DFT results

crystal  symmetry  method  remark  result
Fe6Ir2RhAu3  C2/m, monoclinic  HSE06 hybrid DFT  -  unit cell volume 348.0 Å³; number of formula units Z 2
Hf4CN3  R-3m  DFT (PBEsol)  -  cell volume (hexagonal axes) 279.1 Å³; number of atoms in the cell 24
Fr2NiF4  I4/mmm, tetragonal  DFT (PBEsol)  -  unit cell volume (14 atoms) 345.8 Å³; volume per atom 24.70 Å³
HgGa2SSe3  P1, triclinic  r2SCAN meta-GGA  -  volume of the unit cell 177.5 Å³; number of formula units Z 1
La3MgSb5  P6_3/mcm, hexagonal  r2SCAN meta-GGA  -  unit cell volume 516.8 Å³; number of formula units Z 2
In2BiSe  C2/m  BEEF-vdW  -  volume of the conventional unit cell (Z = 2) 241.0 Å³
Mg3Rh2H12  P-3  r2SCAN meta-GGA  -  volume of the unit cell 142.3 Å³; number of formula units Z 1
InTe  P4/nmm, tetragonal  r²SCAN+rVV10  -  cell volume 123.2 Å³; number of formula units Z 2
BaSr2Sc4O9  R-3m, rhombohedral  TM  -  cell volume (hexagonal axes) 679.4 Å³; number of formula units Z 3; volume per atom 14.15 Å³
Mg4Rh6PtAs6  Im-3m, cubic  r2SCAN meta-GGA  -  volume of the conventional unit cell (Z = 2) 536.5 Å³
C4H8Cl2O2Sn  P2_1/c, monoclinic  r²SCAN+rVV10  -  unit cell volume (68 atoms) 809.2 Å³
Al2Mo3O12  P2_1/c, monoclinic  BLYP  -  unit cell volume 2214 Å³; number of atoms in the cell 136
AgScOBr  Pmmn  r²SCAN+rVV10  -  cell volume 168.6 Å³; number of atoms in the cell 8
rhombohedral BiI3  -  PBE+D3(BJ)  -  cell volume V (hexagonal axes, 24 atoms) 1012 Å³
Mg4AlNbO8  I-4, tetragonal  MACE-MPA-0+D3(BJ) (machine-learned potential)  -  cell volume 357.6 Å³; number of atoms in the cell 28
CaCdNH  P6_3mc, hexagonal  MS-B86bl  -  unit-cell volume (8 atoms) 124.3 Å³
Rb2V2Br5Cl  Amm2, orthorhombic  r2SCAN meta-GGA  not the ground state  cell volume V 607.2 Å³; number of formula units Z 2
TaW2MoS8  P3m1, trigonal  GFN1-xTB (tight binding)  -  unit-cell volume (Z = 1) 205.5 Å³
AlSe  R-3m, rhombohedral  HSE06+D3  -  unit cell volume (hexagonal axes) 287.8 Å³; number of atoms in the cell 12; volume per atom 23.98 Å³
YCu  Pm-3m, cubic  DFT (PBEsol)  -  volume of the unit cell (Z = 1) 40.17 Å³; volume per atom 20.08 Å³
Bi8NiGe7Se20  P3m1, trigonal  r²SCAN+rVV10  -  unit cell volume (36 atoms) 925.6 Å³
AgAlTe2  Fdd2, orthorhombic  r2SCAN meta-GGA  -  volume of the unit cell 981.7 Å³; number of atoms in the cell 32; volume per atom 30.68 Å³
Mg2ZnAs2  P3m1, trigonal  PET-MAD-S 1.6 (machine-learned potential)  -  volume of the unit cell 100.4 Å³; number of formula units Z 1; volume per atom 20.08 Å³
CsNbO3  R3m, rhombohedral  DFT (PBEsol)  -  unit cell volume (hexagonal axes, Z = 3) 222.3 Å³
ScCdInO4  R3m, rhombohedral  r2SCAN meta-GGA  -  cell volume (hexagonal axes, Z = 3) 288.2 Å³
CaLaMgTaO6  P-1, triclinic  r2SCAN meta-GGA  -  unit cell volume 247.0 Å³; number of formula units Z 2; volume per atom 12.35 Å³
LaCoGe3  I4mm, tetragonal  r²SCANh  -  cell volume V (Z = 2) 183.6 Å³
CaMg3Ti4O12  Pm, monoclinic  BEEF-vdW  -  unit-cell volume (Z = 1) 212.9 Å³
Ba8HfIr4Ta3O24  Pm-3m, cubic  r2SCAN meta-GGA  -  cell volume V 537.6 Å³; number of atoms in the cell 40; volume per atom 13.44 Å³
KBiV2O6  I4mm, tetragonal  r²SCAN+U  -  unit cell volume (Z = 2) 269.4 Å³; volume per atom 13.47 Å³
CdZn2S2Se  Imm2, orthorhombic  Stillinger-Weber (force field)  -  cell volume 268.0 Å³; number of atoms in the cell 12; volume per atom 22.33 Å³
SmAgS2  Pnma, orthorhombic  r2SCAN meta-GGA  -  conventional cell volume 382.9 Å³; number of atoms in the cell 16